Simulation summary

## cubic MoAl₁₂ (Im3̄, no. 204)
isotropic Eliashberg theory in r2SCAN results
r2SCAN superconducting transition temperature from isotropic Eliashberg theory including any spin-orbit correction: 0.0 K

## VCoB3 (Cmcm), spin-orbit: if heavy
isotropic Eliashberg theory in r2SCAN results
r2SCAN superconducting transition temperature from isotropic Eliashberg theory including any spin-orbit correction: 0.0 K

## orthorhombic Sc₃C₄ (Cmcm, no. 63), spin-orbit: if heavy
isotropic Eliashberg theory in r2SCAN results
r2SCAN superconducting transition temperature from isotropic Eliashberg theory including any spin-orbit correction: 0.0 K